When Sc₅Ga₃ (space group P6₃/mcm) is calculated with DFT-PBEsol, the total magnetic moment per formula unit is 0.00 Bohr magnetons.